DFT results

* monoclinic HfO2 (P21/c), N on O's site next to interstitial Li: DFT-HSE06 metastable (+4/+3) thermodynamic transition level above the valence band edge 1.26 eV, metastable (+4/+3) thermodynamic transition level below the conduction band edge 4.43 eV, metastable (+2/+1) thermodynamic transition level above the valence band edge 1.46 eV, metastable (+2/+1) thermodynamic transition level below the conduction band edge 4.23 eV, metastable (+1/0) thermodynamic transition level above the valence band edge 1.41 eV, metastable (+1/0) thermodynamic transition level below the conduction band edge 4.27 eV
* tetragonal germanium dioxide, N_{O} center: PBE0 metastable (+3/+2) thermodynamic transition level above the valence band edge 0.93 eV, metastable (+2/+1) thermodynamic transition level above the valence band edge 1.00 eV